Calculated properties

Fe3Ni3Rh2 in Pmmm
functional: r²SCAN+SOC
orbital magnetic moment of rhodium with spins along c: 0.040 Bohr magnetons

Al₂TeSe₂ in I4₁md, #109
functional: r²SCAN+rVV10
rms thermal displacement of Al atoms parallel to c at 298 K: 0.114 Å
rms displacement of Al perpendicular to c at 298 K: 0.113 Å
rms thermal displacement of Te atoms parallel to c at 298 K: 0.122 Å
rms displacement of Te perpendicular to c at 298 K: 0.148 Å
rms thermal displacement of Se atoms parallel to c at 298 K: 0.110 Å
rms displacement of Se perpendicular to c at 298 K: 0.110 Å

BeThN2 in Cmcm
functional: r²SCAN shifted to the HSE06 gap
calculated optical absorption onset relative to E_g: 1.90 eV
energy at which direct absorption first reaches 10 per micrometre: 3.65 eV
direct absorption coefficient at 589 nm: 0.15 per μm
ideal solar cell efficiency for a 0.5 μm thick absorber with direct absorption only: 2.2 %

Li₂CrVO₄ in C2/m, #12
functional: HSE06 hybrid DFT
max. abs. magnetic moment per Cr atom (within atomic spheres): 2.44 Bohr magnetons
max. abs. magnetic moment per V atom (within atomic spheres): 1.51 Bohr magnetons

Cu₄Al₃ in R-3, #148
functional: r2SCAN meta-GGA
V_zz(Al): 0.13 ×10²¹ V/m²
Al-site field-gradient asymmetry parameter: 0.12
Al quadrupolar coupling constant C_Q (absolute value): 0.476 MHz
highest ν_NQR(Al): 0.143 MHz

SrSn₂Se₃ in Immm, #71
functional: r²SCAN+rVV10 shifted to the HSE06 gap
refractive index n along [100] at λ = 589 nm: 4.96
refractive index at 589 nm for light polarized along b: 3.98
real part of the refractive index for E ∥ c at 589 nm: 4.17

YSi3N5 in P212121, C on N's site, site 4a at 0.23 0.15 0.98
functional: r²SCAN with HSE06 band edges
ZPL (e⁻ capture at q = 0): 3.39 eV
Franck-Condon shift d_FC for capture of an electron by a center of charge 0: 1.11 eV
⟨ħω⟩ (e⁻ capture, initial q = 0): 73 meV
Huang–Rhys factor S (lower bound, electron capture, q = 0): 15.1
classical CC-diagram barrier to nonradiative electron trapping by a defect of charge 0: 1.18 eV
PL band maximum ħω_max for radiative capture of a CBM electron in charge state 0: 2.29 eV

La₆FeGe₂ in P-62m, #189
functional: r2SCAN meta-GGA
shear modulus of elasticity: 27.4 GPa
tensile modulus: 69.0 GPa
Poisson's coefficient ν: 0.26
volumetric mass density: 6.62 g cm⁻³
bulk modulus: 47.8 GPa
universal anisotropic index: 0.06

NaHgAs in Fddd, #70
functional: r²SCAN+SOC
r2SCAN gap with SOC: 1.01 eV

PbLa7GaAl7O24 in R3
functional: r²SCANh
calculated fundamental gap including spin–orbit effects: 1.50 eV
volumetric mass density: 6.89 g cm⁻³
energy above the lowest-energy combination of other phases: 36 meV/atom

Cd₃Zn₂TeSe₄ in Imm2, #44
functional: HSE06 hybrid DFT
minimum vertical separation between the two lowest conduction bands near the CBM (HSE06, up to 5 eV): 1.85 eV
limited electron m*_DOS (HSE06): 0.12 m_e

ReTc in P-6m2
functional: r2SCAN meta-GGA
unscreened Drude plasma energy: 7.46 eV
minimum unscreened plasma energy over polarizations: 7.28 eV
lowest plasmon energy ħω_pl: 10.80 eV
solar absorptance at zero transmittance: 32 %
VLT (10 nm film): 13 %
energy width ΔE of the hyperbolic window: 0.00 eV

Sr₄Ir₀.₅Pd₀.₅O₆ in R-3c, #167, configurationally random alloy
functional: r2SCAN meta-GGA
ΔH_mix: 0.4 meV/atom
interaction parameter of mixing Ω_mix: 0.016 eV per shared site
net spin magnetization: 0.05 μB per atom
volumetric mass density: 6.08 g cm⁻³
excess volume relative to Vegard's law: 0.0 %

La₂Cu₄InSn₃ in P-4m2, #115
functional: r2SCAN meta-GGA
5d-projected local density of states at the Fermi level per eV per lanthanum atom: 0.62
4f-projected local density of states at the Fermi level per eV per lanthanum atom: 0.094
3d-projected local density of states at the Fermi level per eV per copper atom: 0.11
5s-projected local density of states at the Fermi level per eV per indium atom: 0.065
5p-projected local density of states at the Fermi level per eV per indium atom: 0.34
5s-projected local density of states at the Fermi level per eV per tin atom: 0.029

SbPO₂Cl₆ in P2₁/c, #14
functional: r²SCAN+rVV10 shifted to the HSE06 gap
energy at which direct absorption first reaches 1 per micrometre: 3.88 eV
calculated optical absorption onset relative to E_g: 0.12 eV
energy at which direct absorption first reaches 10 per micrometre: 4.46 eV
direct absorption coefficient at 589 nm: 0.00 per μm
ideal solar cell efficiency for a 0.5 μm thick absorber with direct absorption only: 0.2 %

GeSb₂Se₄ in R-3m, #166
functional: r²SCAN+rVV10
mean atomic volume: 25.6 Å³ per atom

TiNbVAl in F-43m, #216
functional: r2SCAN meta-GGA
heat of formation: -0.28 eV atom⁻¹

InGeTe₃ in R-3, #148
functional: r²SCAN+rVV10
remark: without LO-TO splitting
ω_max(Γ): 283 cm-1

PdTe in Imm2, #44
functional: r2SCAN meta-GGA
4d orbital population per Pd atom (occupied states): 9.2
normalized first moment of the occupied Pd 4d projected density of states about E_F: -3.23 eV
5s orbital population per Te atom (occupied states): 1.8
normalized first moment of the occupied Te 5s projected density of states about E_F: -11.84 eV
5p orbital population per Te atom (occupied states): 4.1
normalized first moment of the occupied Te 5p projected density of states about E_F: -3.57 eV

NaBi3O4Br2 in Amm2, (110) surface, 3.9 Å film
functional: HSE06 hybrid DFT
VBM depth below vacuum: 6.35 eV

TaSb₂ in I4/mmm, #139, on the lattice of HfSb2
functional: DFT (PBEsol)
remark: doubtful
Fermi velocity averaged over the Fermi surface: 7.275 10⁵ m/s

amorphous Te₀.₇₉Si₀.₁₄Sb₀.₀₇
functional: a learned potential
specific mass: 5.216 g cm⁻³
atomic density: 27.735 atoms/nm³
mean coordination number ⟨r⟩: 2.582

NiInF6 in P-1
functional: r²SCAN+U
magnetisation μ_0M: 0.12 T

K₃Mn₂S₄ in C2/c, #15
functional: r²SCAN+rVV10
average Bader volume per K atom: 21.1 Å³
average Bader volume per Mn atom: 13.2 Å³
average Bader volume per S atom: 34.6 Å³

Hf₂NiGa₃ in Cm, #8
functional: the bands' velocities (r²SCAN, with PBEsol's spin-orbit correction)
Drude plasma frequency from r2SCAN, SOC-corrected where applicable: 3.47 eV

CoTi₃V₂(PO₄)₆ in P1, #1
functional: r²SCAN+U
stiffness coefficient c44: 63.3 GPa
stiffness coefficient c55: 65.2 GPa
stiffness coefficient c66: 61.6 GPa
stiffness coefficient c14: -5.6 GPa
stiffness coefficient c15: -8.3 GPa
stiffness coefficient c16: -9.1 GPa

FrGaO₂ in Ima2, #46
functional: r2SCAN meta-GGA
average partial charge on francium by Bader partitioning: 0.85 e
average partial charge on gallium by Bader partitioning: 1.94 e
average partial charge on oxygen by Bader partitioning: -1.40 e

chalcopyrite ZnSiP2 in I-42d
functional: revTPSS
elastic stiffness coefficient c33: 135 GPa
elastic stiffness coefficient c44: 69.7 GPa
elastic stiffness coefficient c66: 67.4 GPa

Ni₅RuPt₆ in Immm, #71
functional: r2SCAN meta-GGA
V_zz(Ru): -0.53 ×10²¹ V/m²
Ru quadrupolar coupling constant C_Q (absolute value): 5.91 MHz
highest ν_NQR(Ru): 1.77 MHz

MgSO₃ in R-3, #148, temperature: 300, mass of: S, mass: 79.0
functional: Boltzmann equation in r²SCAN, with S's mass set to 79
wave-like tunneling fraction of the lattice thermal conductivity at 300 K from the Boltzmann transport equation in r2SCAN with the mass of one element altered: 12.52 %
four-phonon contribution to the total scattering rate of heat-carrying phonons at 300 K with one element's mass modified (BTE, r2SCAN): 4.3 %
Λ_50 at 300 K (phonon BTE, r2SCAN, mass of one element changed): 33.7 nm
lattice thermal conductivity along the a axis at 300 K from the Boltzmann transport equation in r2SCAN with the atomic mass of one element changed: 3.78 W/mK
κ_L along b at 300 K (r2SCAN, phonon BTE, modified mass for one element): 3.78 W/mK
r²SCAN Boltzmann transport lattice thermal conductivity κ_lat along c at 300 K with an artificial mass for one element: 4.75 W/mK

dhcp Co in P6₃/mmc, #194
functional: MS0
DOS near E_F (about ±0.2 eV): 0.440 states/eV per atom
Fermi velocity averaged over the Fermi surface: 5.321 10⁵ m/s
spin polarization around the Fermi energy: -29.17 %
largest single-site spin moment (m_max): 1.924 Bohr magnetons
measured: Co (phase not stated): ordered moment = 1.71 μB (for Co, net of 3d and 4s parts, neutron diffraction)

amorphous silicon zirconium oxynitride (Zr/(Si+Zr) = 0.09, N/(N+O) = 0.39)
functional: r²SCAN+rVV10
remark: a learned potential made the glass
isochoric specific heat capacity from harmonic phonons at 100 K: 0.205 J/(g K)
isochoric specific heat capacity from harmonic phonons at 150 K: 0.344 J/(g K)
isochoric specific heat capacity from harmonic phonons at 200 K: 0.466 J/(g K)
isochoric specific heat capacity from harmonic phonons at 250 K: 0.571 J/(g K)
isochoric specific heat capacity from harmonic phonons at 300 K: 0.659 J/(g K)
isochoric specific heat capacity from harmonic phonons at 400 K: 0.792 J/(g K)